Simulation summary

Formula & Space group & Method & Bulk modulus [GPa] \\
\hline
YNbN2 & R-3m & DFT (r2SCAN) & 242 \\
SrLaYAg & P4mm & DFT-PBEsol & 31 \\
tetragonal BeAg2PbTe4 & I-42m, #121 & PET-OMAD-S (machine-learned potential) & 44 \\
trigonal Mg2Pd3Ga & P-3m1, #164 & DFT (r2SCAN) & 124 \\